Computed values

* Zr5CTe3 (space group Pnma): DFT (PBEsol) conventional cell volume (Z = 4) 940.0 Å³
* Mg₃ZnTe₄ (space group P-43m): DFT (PBE) conventional cell volume 265.6 Å³, number of formula units Z 1